Cs₃IrF₇ [P4/mbm] / r²SCAN / volume of the unit cell: 451.9 Å³ / number of atoms in the cell: 22